{"compound": "Ge3Sr3Zn", "space_group": "C2/m, no. 12", "method": "DFT (r2SCAN)", "resistivity times mean free path along worst axis [×10⁻¹⁶ Ω m²]": 183}
{"compound": "Ba3CaPt", "space_group": "P4_1, no. 76", "method": "DFT (r2SCAN)", "resistivity times mean free path along worst axis [×10⁻¹⁶ Ω m²]": 87.8}
{"compound": "Na3Y2PuS6", "space_group": "C2/m", "method": "DFT (r2SCAN)", "formation energy [eV per atom]": -2.08}
{"compound": "MnSb2Sc6", "space_group": "P-62m, no. 189", "system": "121Sb Mössbauer spectrum", "method": "DFT (r2SCAN)", "isomer shift against InSb (Sb) [mm/s]": 1.83, "field gradient's asymmetry (Sb)": 0.00}
{"compound": "CuF6Ru", "space_group": "P-31c, no. 163", "method": "r2SCAN+D3(BJ)", "largest spin moment on one atom [μB]": 1.440}
{"compound": "Ba2HgO3", "space_group": "R-3m, no. 166", "method": "ensemble Monte Carlo (on r2SCAN's valleys corrected by HSE06)", "electron mobility along the field by Monte Carlo at 600 K [cm²/(V s)]": 2, "mean energy of electrons at 100 kV/cm and 600 K [eV]": 0.092, "mean velocity of electrons over their first 50 nm at 100 kV/cm and 600 K [10⁷ cm/s]": 0.02, "drift velocity of electrons at 100 kV/cm and 600 K [10⁷ cm/s]": 0.02}
{"compound": "spinel CdCr2O4", "method": "r2SCAN+U", "Curie temperature [K]": 22, "mean field temperature [K]": 35, "Curie Weiss temperature [K]": 35, "magnon bandwidth [meV]": 10, "spin wave stiffness [meV Å²]": 7.4, "exchange stiffness [pJ/m]": 0.22, "experiment": "Curie-Weiss temperature -88 K (spinel)"}
{"compound": "hexagonal BN", "system": "complex formed by a C-for-B substitution and interstitial H (C_B–H_i)", "method": "hybrid DFT (HSE06)", "binding energy (positive if they attract) (Fermi level at the valence band's top) [eV]": -0.81, "binding energy (positive if they attract) (Fermi level at mid-gap) [eV]": 2.09, "binding energy (positive if they attract) (Fermi level at the conduction band's bottom) [eV]": 0.54, "binding energy (positive if they attract) (between neutral defects) [eV]": 3.78}